* Ga3GeTe2 (R3m): r²SCAN+rVV10 unit cell volume (hexagonal axes, 18 atoms) 495.9 Å³
* tetragonal barium scandium silver antimonide Ba2ScAg3Sb4 (P-4m2): r²SCAN+rVV10 cell volume 277.1 Å³, number of formula units Z 1, volume per atom 27.71 Å³
* monoclinic cesium thallium plutonium bromide CsTl2PuBr6 (P2_1/c): r²SCAN+U unit-cell volume (20 atoms) 810.8 Å³, volume per atom 40.54 Å³
* tetragonal francium silver copper fluoride Fr2AgCuF6 (I4/mmm): r2SCAN meta-GGA conventional cell volume (20 atoms) 341.0 Å³